Simulation summary

* Ge2Si3C3 (P3m1): r²SCAN lowest Γ-point phonon frequency excluding acoustic modes (imaginary reported as negative) 73.18 1/cm
* MgAgAu₁₄ (P4/mmm): r²SCAN Ag 4d contribution to N(EF) in states per eV per Ag atom 0.039, Au 5d contribution to N(EF) in states per eV per Au atom 0.085
* Ca3PtZn8 (R-3m): r²SCAN reflectance dip wavelength 670 nm, reflectance at the dip 64 %
* Ca₂YS₃ (P3̄m1), [0001] axis strained uniaxially by +1.5%: PET-OMat-S (machine-learned potential) lowest Γ-point phonon frequency excluding acoustic modes (imaginary reported as negative) 112.4 1/cm
* C₁₀H₁₁ClN₃O₄P (P1̄): r2SCAN+rVV10 shifted to the HSE06 gap refractive index n for 589 nm light polarised at 35° to the c axis 1.52, refractive index at 589 nm in a direction 9° from the b axis 1.82, n(589 nm) at 39° from the a axis 2.13
* Sc₄Rh₂PdCu (R3̄m): r²SCAN compression modulus 128 GPa
* C₇H₆AgClO₃ (C2/c): r2SCAN+rVV10 ΔEf -0.4 eV/atom
* ZrTi₂O₆ (Cm): AK13 one-third of the trace of the high-frequency dielectric tensor 5.462, direction-averaged n(0) 2.337
* trirutile Ta₂VO₆: r²SCAN largest atomic magnetic moment 2.06 μ_B, saturation magnetic polarisation Js 0.00 T, energy of the lowest non-ferromagnetic order relative to the ferromagnetic state -16 meV per magnetic atom
* I-42m Cu2ZnGeSe4(001) on P63/mmc MoSe2(0001): r2SCAN+rVV10 with HSE06 band edges ΔEv (Cu₂ZnGeSe₄ relative to MoSe₂) 0.53 eV, ΔEc (Cu₂ZnGeSe₄ relative to MoSe₂) -0.08 eV
* L11 PtCu (R3̄m): PET-OMAD-S (machine-learned potential) ΔEf -0.2 eV/atom
* Ti₂CSe (P6₃/mmc): r²SCAN 450 nm reflectance 32 %, 550 nm reflectance 41 %, 633 nm reflectance 47 %, 650 nm reflectance 48 %
* Sc₄PdGaAl₂ (R3̄m): r²SCAN Sc 3d contribution to N(EF) in states per eV per Sc atom 0.68, Pd 4d contribution to N(EF) in states per eV per Pd atom 0.40, Ga 4s contribution to N(EF) in states per eV per Ga atom 0.029, Ga 4p contribution to N(EF) in states per eV per Ga atom 0.23, Al 3p contribution to N(EF) in states per eV per Al atom 0.26
* Ba₈Al₁₀O₅(BO₃)₁₂ (P1̄): r²SCAN energy above the convex hull 0.0 meV/atom, cohesive energy Ec 6.50 eV/atom, ρ 3.85 g cm⁻³
* CsHf2Te6 (Immm): r2SCAN+rVV10 average volume per atom 33 A^3/atom
* La₃Y₂AlO₉ (P3m1): PBEsol computed band gap 2.6 eV